According to r²SCAN, Ti₂MoAl in P4/mmm has a volume of the unit cell of 64.20 Å³, a number of formula units Z of 1 and a volume per atom of 16.05 Å³.
According to r²SCAN, Ba₂ZnGe₂OS₆ in P4̄2₁m has a volume of the unit cell (24 atoms) of 602.4 Å³.
At the r²SCAN level, AlCr2VO6 in R3 shows a unit cell volume (hexagonal axes, Z = 3) of 284.4 Å³.
According to GGA-PBEsol, Hf₃Al₄C₆ in R3̄m has a unit cell volume (hexagonal axes) of 459.0 Å³, a number of atoms in the cell of 39 and a volume per atom of 11.77 Å³.